orthorhombic Ac₂Po₃S₂ in Cmcm was studied in r2SCAN meta-GGA, where its energy of formation equals -1.59 eV/atom.
Within r²SCAN+rVV10, Ca3Cu2Sn2P4 in P-3m1 is found to have a bulk modulus of 51 GPa.
Within PET-OMat-S (machine-learned potential), Y2Cu2In in Immm is found to have a volume of 21.3 Å³/atom.
Within HSE06 hybrid DFT, the magnesium-silicon pair (Mg_Zr–Si_Zr) in monoclinic O₂Zr in P2₁/c (remark: the host may rearrange around Mg_Zr–Si_Zr(+1); a lower state of Mg_Zr–Si_Zr(+1) may be missing; the host may rearrange around Mg_Zr(+2)) is found to have a binding energy (positive if they attract) (Fermi level at the host's own trapped hole's level) of 0.48 eV.
tetragonal strontium ruthenium phosphide SrRuP in P4/nmm (-0.8% isotropic strain within the (001) plane) was studied in r2SCAN meta-GGA, where its lowest optical phonon at the zone centre (negative if imaginary) equals 82.02 cm⁻¹.
the tetragonal intermetallic Ru₂PtNiAl₄(110) surface in P4mm (film thickness 6.4 Å) was studied in r2SCAN meta-GGA (remark: doubtful), where its density of states within about 0.2 eV of the Fermi level equals 0.406 states/eV per atom.
Within DFT (PBEsol), La6MoO12 in R-3 (-0.75% biaxial strain in the (10-10) plane) is found to have a lowest optical phonon at the zone centre (negative if imaginary) of 83.08 cm⁻¹, a mean electronic relative permittivity of 5.072 and a long-wavelength refractive index (mean over directions) of 2.252.
VTeSe4 in P-1 was studied in r²SCAN+rVV10, where its log moment slope with log volume equals 1.39 and its hydrostatic bulk modulus equals 21.6 GPa.
A 2D sheet of monoclinic S₇Se₃Sn₃Zr₂ in Cm (2 ML) was studied in DFT-LDA, where its cleavage energy equals 0.24 J/m2.
Within r²SCAN+rVV10, hexagonal calcium aluminum phosphide CaAl₂P₂ in P6₃/mmc is found to have a density of 2.44 g/cm³, an energy above competing phases of 24 meV/atom and a cohesive energy of 4.25 eV/atom.
tetragonal Al₇Ca₆FO₁₆ in I4̄2d was studied in r2SCAN meta-GGA, where its energy above hull equals 0.0 meV/atom, its cohesive energy equals 6.17 eV/atom and its density equals 2.74 g/cm³. Measurements on Al7Ca6FO16 (I-43d) find a density of 2732 kg/m³ (X-ray density).
Within r2SCAN meta-GGA, NbPdSi in Pnma is found to have a states at the Fermi level of 0.55 per eV per atom.
orthorhombic intermetallic LaYCu₁₀ in Pmmm was studied in r2SCAN meta-GGA, where its width of the hyperbolic range of photon energy equals 0.00 eV, its chroma C* equals 8, its lightness L* equals 79.1, its redness a* equals 4, its yellowness b* equals 7 and its least plasma energy over polarisations equals 3.87 eV.
Within r2SCAN meta-GGA, trigonal Br₂Fe₃GeMnTe₂ in P3m1 is found to have a shear modulus of 10 GPa and a Young's modulus of 28 GPa.
hexagonal FeInO₃ in P6₃/mmc was studied in r²SCAN+U, where its energy above hull equals 11 meV/atom and its density equals 6.14 g/cm³.
Within r²SCAN+rVV10, orthorhombic FNO in Pnma is found to have a density of 2.06 g/cm³, an energy above competing phases of -11 meV/atom and a cohesive energy of 3.35 eV/atom. In the lab, FNO (solid) shows a density of 1.719 g/cm³ (solid, below melting point).
Within r²SCAN+rVV10, hexagonal strontium silver bismuth antimonide Sr₂Ag₂BiSb in P6̄m2 is found to have a volume of 28.8 Å³/atom.
Substitutional silver on the zinc site in β-MoO₄Zn (1 out of 4) was studied in DFT (PBEsol) (remark: doubtful: the moment doesn't fit the electron count, so bands are partly filled on this k-mesh), where its net spin moment of the cell equals 0.719 μB and its largest spin moment on one atom equals 0.296 μB.
Within PET-OMAD-S (machine-learned potential), rhombohedral As₄Ga₅N in R3m is found to have a volume of 20.3 Å³/atom.
Within r2SCAN meta-GGA, Zn2SeS in P3m1 is found to have an electrons per atom (filled shells, Zn 3d) of 10, a band centre from the valence band top (filled shells, Zn 3d) of -6.46 eV, an electrons per atom (filled shells, Se 4p) of 5.2, a band centre from the valence band top (filled shells, Se 4p) of -2.47 eV, an electrons per atom (filled shells, S 3p) of 5.2 and a band centre from the valence band top (filled shells, S 3p) of -2.98 eV.
Within r²SCAN+rVV10, the tetragonal copper indium gallium telluride Cu₂InGaTe₄(110) surface in I4̄ (CuInTe₂ termination above Te, from the bulk band edges) is found to have a surface electron affinity of 4.13 eV.
Within r²SCAN+rVV10, cubic gallium aluminum antimonide GaAl₃Sb₄ in P4̄3m is found to have a field gradient Vzz (Ga) of 0.00 ×10²¹ V/m², a field gradient Vzz (Al) of 0.00 ×10²¹ V/m², a field gradient Vzz (Sb) of 6.49 ×10²¹ V/m², a field gradient's asymmetry (Sb) of 0.00, a quadrupole coupling size (Sb) of 85.1 MHz and a highest NQR line (Sb) of 25.5 MHz.
orthorhombic barium vanadium oxide BaV₂O₆ in Pbam was studied in HSE06 hybrid DFT, where its calculated least direct gap equals 3.35 eV and its calculated band gap with spin-orbit coupling equals 3.24 eV.
tetragonal manganese arsenide Mn₂As in P4/nmm (uniaxial [100] strain of +2%) was studied in r2SCAN meta-GGA, where its lowest optical phonon at the zone centre (negative if imaginary) equals 90.88 cm⁻¹.
ZnInAsSe in R3m was studied in r²SCAN+rVV10, where its density equals 5.44 g/cm³, its energy above competing phases equals 49 meV/atom and its cohesive energy equals 3.06 eV/atom.
trigonal intermetallic Fe₇Co₂ in P3̄m1 was studied in DFT-LDA, where its density of states within about 0.2 eV of the Fermi level equals 0.888 states/eV per atom, its spin polarisation near the Fermi level equals 15.35 % and its largest spin moment on one atom equals 2.441 μB.
SrCa5Mg3 in P63/mcm was studied in r2SCAN meta-GGA, where its permittivity at 633 nm (ε1) equals -7.6 and its permittivity at 633 nm (ε2) equals 3.7.
rhombohedral cobalt nickel arsenide Co₃NiAs₁₂ in R3̄ was studied in r2SCAN meta-GGA, where its mean Bader charge (Co) equals 0.14 e, its mean Bader charge (Ni) equals 0.10 e and its mean Bader charge (As) equals -0.04 e.
Within DFT (PBEsol), tetragonal As₄BeMgSi₂ in I4̄ (remark: without LO-TO splitting) is found to have a top optical phonon of 478 cm-1.
Within r2SCAN meta-GGA, tetragonal yttrium nickel indium silicide Y₂Ni₄InSi₃ in P4̄m2 is found to have a bulk modulus of 137 GPa.
monolayer WSSe (S side down) on TiTe2 was studied in r²SCAN+rVV10 with HSE06 band edges (remark: this method failed a lab check: a barrier's change between two contacts, against spectra), where its electron barrier equals 0.959 eV and its hole barrier equals 0.971 eV.
Within PET-OMAD-S (machine-learned potential), rhombohedral B₂InLuO₆ in R3̄ is found to have a shear modulus (Hill average) of 55.62 GPa, a Young's modulus (Hill average) of 146.8 GPa, a highest zone-centre vibration of the computed cell of 1193 cm⁻¹, an energy of mixing from LuBO3 and InBO3 in the R-3c structure of 1.283 meV/atom, a Poisson's ratio (Hill average) of 0.320 and a longitudinal speed of sound in a polycrystal of 5.850 km/s.